[PBEsol] epsilon-hafnium dihydride [#139]: C13 = 127.0 GPa, C33 = 184.0 GPa, C44 = 43.44 GPa, ν_VRH = 0.393, speed of sound (longitudinal, polycrystalline) = 4.170 km s⁻¹, speed of sound (shear waves, polycrystal) = 1.748 km s⁻¹